1. Sc4SiGe3O14 [P1]: SevenNet-0 (machine-learned potential) cell volume V 273.9 Å³, number of formula units Z 1
2. Mg7Li [Im-3m]: PET-MAD-S 1.6 (machine-learned potential) cell volume V (Z = 2) 352.0 Å³
3. TiCoGe [Pnma]: r²SCAN cell volume V (12 atoms) 163.0 Å³
4. AlB2As3 [Fmm2]: DFT-LDA cell volume V 484.9 Å³, number of atoms in the cell 24, volume per atom 20.20 Å³
5. GeSiO4 [P63]: GGA-PBE cell volume V (12 atoms) 204.3 Å³, volume per atom 17.03 Å³
6. Ta2SiP3 [P-4m2]: r²SCAN cell volume V 89.93 Å³, number of formula units Z 1, volume per atom 14.99 Å³
7. Al2CoThGe [I4mm]: r²SCAN cell volume V (10 atoms) 181.6 Å³
8. Ba3Sc2O5Br2 [I4/mmm]: HSE06+D3 cell volume V 439.4 Å³, number of atoms in the cell 24
9. FeMnRb2F6 [P4/mmm]: PBE+U cell volume V (Z = 1) 156.3 Å³
10. Ti14PtNiBi16O56 [C2]: r²SCAN cell volume V 2279 Å³, number of atoms in the cell 176
11. IrLi2NaH6 [P-3m1]: r²SCAN cell volume V 115.8 Å³, number of formula units Z 1
12. Mo5Ge3 [P63/mcm]: vdW-DF2 cell volume V 265.6 Å³, number of atoms in the cell 16